DFT results

[r2SCAN] ZnZr6N3 [P2_1/m]: states at the Fermi level per eV per atom of its element (Zn 3d) = 0.017, states at the Fermi level per eV per atom of its element (Zr 4d) = 0.61, states at the Fermi level per eV per atom of its element (N 2p) = 0.078
[r2SCAN] ScPdGa5 [P4/mmm]: states at the Fermi level per eV per atom of its element (Sc 3d) = 0.51, states at the Fermi level per eV per atom of its element (Pd 4d) = 0.17, states at the Fermi level per eV per atom of its element (Ga 4s) = 0.095, states at the Fermi level per eV per atom of its element (Ga 4p) = 0.20
[r2SCAN] Ni2Ru3Rh6 [P-1]: states at the Fermi level per eV per atom of its element (Ni 3d) = 1.21, states at the Fermi level per eV per atom of its element (Ru 4d) = 1.11, states at the Fermi level per eV per atom of its element (Rh 4d) = 1.05
[r2SCAN] BaSrAu2 [Amm2]: states at the Fermi level per eV per atom of its element (Ba 5d) = 0.91, states at the Fermi level per eV per atom of its element (Sr 4d) = 0.68, states at the Fermi level per eV per atom of its element (Au 5d) = 0.039